First-principles data

1. HfPtMn (space group I4mm): r2SCAN unit cell volume (Z = 2) 101.9 Å³